[r2SCAN meta-GGA] W2CrIr9 (space group P4/mmm, no. 123): states at the Fermi level = 0.51 per eV per atom
[r2SCAN meta-GGA] Ir5AuZn6 (space group Immm): states at the Fermi level = 0.34 per eV per atom
[r2SCAN meta-GGA] YbCo2Al8 (space group Pbam, no. 55): states at the Fermi level = 0.25 per eV per atom
[r2SCAN meta-GGA] MoNi6Sb (space group Pmm2, no. 25): states at the Fermi level = 0.74 per eV per atom